DFT results

GaCuTh [P63/mmc] by r2SCAN meta-GGA -> net spin moment 0.00 Bohr magnetons per atom
Pt8Si [Cmmm] by DFT (PBEsol) -> volume per atom 15.2 A^3/atom
LiIrGe [Fdd2] by r2SCAN meta-GGA -> D_calc 11.64 g/cm3, cohesive energy (E_coh) 4.59 eV atom⁻¹, total DOS at the Fermi energy 0.08 per eV per atom
B3N2P [Imm2] by DFT (PBEsol) -> lowest Γ-point phonon frequency excluding acoustic modes (imaginary reported as negative) 356.6 cm^-1, Tr(κL)/3 at 300 K 186.9 W/(m K), average κL at 300 K (isotopically pure) 208.9 W/(m K)
InScO3 [R32], +3% (0001) biaxial strain by mBJ -> hole conductivity effective mass (directional harmonic mean) 2.843 m0
LaCN2F [Cmcm] by HSE06 hybrid DFT -> computed Eg^dir 3.98 eV, D_calc 4.96 g/cm3, ΔE vs. competing phases -5 meV per atom
Zn2RbBO4 [P-62c] by a learned potential, which relaxed it where DFT didn't -> MLIP-relaxed volume 14.29 A^3/atom, formation energy of the structure optimised solely with a machine-learnt potential -2.116 eV atom⁻¹, energy above the hull after geometry optimization with a machine-learning force field alone 61 meV per atom
CrCoO3 [Pnma] by r²SCAN+U -> volume per atom 9.4 A^3/atom
MoSi2-type Al2Os, -0.5% (110) biaxial strain by DFT (PBEsol) -> out-of-plane strain ε⊥ for the (110) orientation 0.244 %
CdAs2O6 [P-31m] by HSE06@PBE (remark: doubtful: the k-points may have missed a band edge, or a crossing of bands) -> computed minimum direct energy gap 4.268 eV
NaCuS [P4/nmm] by r2SCAN meta-GGA -> volume per atom 16.6 A^3/atom
Cs2RhH5 [P42nm] by r2SCAN meta-GGA -> volume per atom 23.4 A^3/atom
CrBaS2 [P4/nmm] by r²SCAN+rVV10 -> D_calc 4.39 g/cm3, ΔE vs. competing phases 9 meV per atom, cohesive energy (E_coh) 4.70 eV atom⁻¹, total DOS at the Fermi energy 0.08 per eV per atom
Gd2MgCu2 [P4/mbm] by r2SCAN meta-GGA -> D_calc 7.02 g/cm3, ΔE vs. competing phases -15 meV per atom, cohesive energy (E_coh) 3.70 eV atom⁻¹, total DOS at the Fermi energy 0.75 per eV per atom
RhHgPb [P4/mbm] by r²SCAN+rVV10 -> D_calc 13.36 g/cm3, ΔE vs. competing phases 11 meV per atom, cohesive energy (E_coh) 3.32 eV atom⁻¹, total DOS at the Fermi energy 0.32 per eV per atom
NbS2Br2 [P-1] by r²SCAN+D4 -> net spin moment 0.00 Bohr magnetons per atom
ScFeLiSe3 [P6322] by r²SCAN+rVV10 -> largest altermagnetic splitting between spin-up and spin-down bands 0.51 eV, average altermagnetic spin splitting 0.085 eV, stabilization energy of the best altermagnetic state over the best non-altermagnetic state 20.5 meV per magnetic atom
ordered Zr0.875Ti0.125O2 [P1] by r2SCAN meta-GGA -> formation energy from the elements -3.67 eV atom⁻¹
Ti2TaB4 [Pmm2] by DFT (PBEsol) -> electrical resistivity of a square nanowire 8 nm wide at 300 K 25.8 μΩ cm
In3As2Sb [I-4m2] by DFT (PBEsol) -> volume per atom 30.1 A^3/atom
AlMoB4 [P6/mmm] by r2SCAN meta-GGA -> volume per atom 8.6 A^3/atom
Cd4Ca3Na [P4/mmm] by r2SCAN meta-GGA -> volume per atom 27.2 A^3/atom
Cu12CsSe12 [Fmmm] by r²SCAN+rVV10 -> net spin moment 0.00 Bohr magnetons per atom
Cd2ZnS3 [Imm2], at 3 GPa by r²SCAN+D4 -> lowest Γ-point phonon frequency excluding acoustic modes (imaginary reported as negative) 45.77 cm^-1, mean high-frequency relative permittivity 5.495, static refractive index n(0) averaged over directions 2.344
orthorhombic RuTe2, temperature: 300 by r2SCAN meta-GGA -> τ_4ph⁻¹/τ_tot⁻¹ for heat-carrying modes (r2SCAN-BTE, T = 300 K) 4 %, phonon mean free path at 50% cumulative lattice thermal conductivity at 300 K (BTE, r2SCAN) 72.2 nm
Hg3S2F2 [I213] by HSE06 hybrid DFT -> computed Eg^dir 3.39 eV
ordered InSe0.5S0.5 [P-6m2] by DFT-LDA -> volume per atom 26.4 A^3/atom
LiB4F13 [P1] by r2SCAN meta-GGA -> computed Eg^dir 9.95 eV
HfS2 [R-3m] by r2SCAN meta-GGA -> electron Fröhlich coupling constant α 1.69, large electron polaron binding energy 60.4 meV, average LO phonon energy 35 meV, high-frequency dielectric constant ε∞ used in the polaron model 6.72, static relative permittivity εs entering the polaron model 24.3
B2 AlIr [Pm-3m] by RPBE -> volume per atom 13.9 A^3/atom
VCr4MnS8 [Pm] by r2SCAN meta-GGA -> D_calc 3.96 g/cm3, ΔE vs. competing phases 52 meV per atom, cohesive energy (E_coh) 4.33 eV atom⁻¹, total DOS at the Fermi energy 0.27 per eV per atom
GeBi2I2 [R-3m], sheet, 2 layers by DFT-LDA (remark: doubtful) -> electronic DOS in a window of about ±0.2 eV centered on the Fermi energy 0.032 states/eV per atom